DFT results

Y2Pd3AuSi4 (space group P-4m2, No. 115) was studied in DFT-r2SCAN, where its electric field gradient (EFG) V_zz at yttrium nuclei equals -0.50 ×10²¹ V/m².